{"compound": "monoclinic AsP3Sn2Zn2", "space_group": "C2, #5", "method": "r²SCAN", "largest longitudinal e [C/m²]": 0.07, "largest longitudinal d [pC/N]": 0.6, "largest shear d [pC/N]": 1.0, "size of hydrostatic d [pC/N]": 0.4, "largest longitudinal g [mV m/N]": 4.9, "largest thickness coupling k2 [%]": 0.0}